Simulation summary

non-crystalline Si–P–O (31.4 at.% Si, 1.7 at.% P and 66.9 at.% O) / r2SCAN meta-GGA (remark: a learned potential made the glass) / static dielectric constant ε$_0$ 3.822
non-crystalline Si–Ca–O–N (37.5 at.% Si, 3.3 at.% Ca, 21.3 at.% O and 37.9 at.% N) / r2SCAN meta-GGA (remark: a learned potential made the glass) / static dielectric constant ε$_0$ 7.322
non-crystalline Si–Al–Ti–O (23.6 at.% Si, 5.5 at.% Al, 5.1 at.% Ti and 65.8 at.% O) / r2SCAN meta-GGA (remark: a learned potential made the glass) / static dielectric constant ε$_0$ 5.287
non-crystalline BN:H (63 at.% B, 20 at.% N and 17 at.% H, 2.378 g/cm3) / r2SCAN meta-GGA (remark: a learned potential made the glass) / static dielectric constant ε$_0$ 9.406
amorphous Si84Zr16 oxynitride with 79% N / r2SCAN meta-GGA (remark: a learned potential made the glass) / static dielectric constant ε$_0$ 9.722
non-crystalline GeAsTeSe (atomic ratio Ge:As:Te:Se = 24:31:8:37) / r2SCAN meta-GGA (remark: a learned potential made the glass) / static dielectric constant ε$_0$ 13.866
non-crystalline Ti–Nb–O (17.7 at.% Ti, 13.4 at.% Nb and 68.9 at.% O) / r2SCAN meta-GGA (remark: a learned potential made the glass) / static dielectric constant ε$_0$ 27.476
amorphous Ti48Te52 oxide / r2SCAN meta-GGA (remark: a learned potential made the glass) / static dielectric constant ε$_0$ 22.1
non-crystalline Al$_2$MgO$_4$ / r2SCAN meta-GGA (remark: a learned potential made the glass) / static relative permittivity 8.49 / ε$_∞$ 2.80
non-crystalline Hf–Si–O–N (30.1 at.% Hf, 7.1 at.% Si, 40.3 at.% O and 22.6 at.% N) / r2SCAN meta-GGA (remark: a learned potential made the glass) / static dielectric constant ε$_0$ 18.744
non-crystalline Ti–Nb–Si–O (16 at.% Ti, 12.2 at.% Nb, 3.1 at.% Si and 68.7 at.% O) / r2SCAN meta-GGA (remark: a learned potential made the glass) / static dielectric constant ε$_0$ 21.925
non-crystalline Al–Hf–La–O (25.8 at.% Al, 10.2 at.% Hf, 1.9 at.% La and 62 at.% O) / r2SCAN meta-GGA (remark: a learned potential made the glass) / static dielectric constant ε$_0$ 12.960
non-crystalline Si–Mg–O–N (32.1 at.% Si, 11.9 at.% Mg, 15.7 at.% O and 40.3 at.% N) / r2SCAN meta-GGA (remark: a learned potential made the glass) / static dielectric constant ε$_0$ 9.298
non-crystalline Ta–Si–Ba–O (22.2 at.% Ta, 5.2 at.% Si, 3.4 at.% Ba and 69.2 at.% O) / r2SCAN meta-GGA (remark: a learned potential made the glass) / static dielectric constant ε$_0$ 13.988
amorphous In59Zn34Ga7 oxide / r2SCAN meta-GGA (remark: a learned potential made the glass) / static dielectric constant ε$_0$ 14.874
non-crystalline Si–Ca–O–N (34.6 at.% Si, 7.1 at.% Ca, 22.8 at.% O and 35.6 at.% N) / r2SCAN meta-GGA (remark: a learned potential made the glass) / static dielectric constant ε$_0$ 8.621
amorphous Zr93Al7 oxide / r2SCAN meta-GGA (remark: a learned potential made the glass) / static dielectric constant ε$_0$ 23.434
non-crystalline Si–Y–O–N (26 at.% Si, 10.1 at.% Y, 57.5 at.% O and 6.4 at.% N) / r2SCAN meta-GGA (remark: a learned potential made the glass) / static dielectric constant ε$_0$ 8.353
non-crystalline SnSe (atomic ratio Sn:Se = 8:92) / r2SCAN meta-GGA (remark: a learned potential made the glass) / static dielectric constant ε$_0$ 9.144
non-crystalline Al–Ba–O (29.1 at.% Al, 13.7 at.% Ba and 57.3 at.% O) / r2SCAN meta-GGA (remark: a learned potential made the glass) / static dielectric constant ε$_0$ 11.116
amorphous Sb40Se31Te29 / r2SCAN meta-GGA (remark: a learned potential made the glass) / static dielectric constant ε$_0$ 36.780
non-crystalline La–Zr–O–N (20.8 at.% La, 18.5 at.% Zr, 45.5 at.% O and 15.2 at.% N) / r2SCAN meta-GGA (remark: a learned potential made the glass) / static dielectric constant ε$_0$ 26.049
non-crystalline Si–Zr–O (25.7 at.% Si, 7.7 at.% Zr and 66.7 at.% O) / r2SCAN meta-GGA (remark: a learned potential made the glass) / static dielectric constant ε$_0$ 5.91
non-crystalline SiN:H (44 at.% Si, 23 at.% N and 33 at.% H, 2.417 g/cm3) / r2SCAN meta-GGA (remark: a learned potential made the glass) / static dielectric constant ε$_0$ 10.686
non-crystalline La–Ti–Hf–O (27.3 at.% La, 6.8 at.% Ti, 3.8 at.% Hf and 62.1 at.% O) / r2SCAN meta-GGA (remark: a learned potential made the glass) / static dielectric constant ε$_0$ 22.8
amorphous Ge44Hf25Pb20Si11 oxide / r2SCAN meta-GGA (remark: a learned potential made the glass) / static dielectric constant ε$_0$ 11.2
non-crystalline Si–Al–Zr–O–N (21 at.% Si, 9.9 at.% Al, 8.7 at.% Zr, 32 at.% O and 28.3 at.% N) / r2SCAN meta-GGA (remark: a learned potential made the glass) / static dielectric constant ε$_0$ 11.221
non-crystalline Si–Li–Y–O (22.5 at.% Si, 11.6 at.% Li, 6 at.% Y and 59.8 at.% O) / r2SCAN meta-GGA (remark: a learned potential made the glass) / static dielectric constant ε$_0$ 7.268
non-crystalline Al–Ge–Ti–O (13.5 at.% Al, 13.2 at.% Ge, 8.9 at.% Ti and 64.4 at.% O) / r2SCAN meta-GGA (remark: a learned potential made the glass) / static dielectric constant ε$_0$ 10.578
amorphous Zn57In29Sn9Ga5 oxide / r2SCAN meta-GGA (remark: a learned potential made the glass) / static dielectric constant ε$_0$ 13.606
non-crystalline Si–P–Al–O (21.9 at.% Si, 8.4 at.% P, 1.9 at.% Al and 67.7 at.% O) / r2SCAN meta-GGA (remark: a learned potential made the glass) / static dielectric constant ε$_0$ 4.05
non-crystalline Zr–Ga–Ti–O (22.6 at.% Zr, 8.3 at.% Ga, 3.8 at.% Ti and 65.3 at.% O) / r2SCAN meta-GGA (remark: a learned potential made the glass) / static dielectric constant ε$_0$ 21.016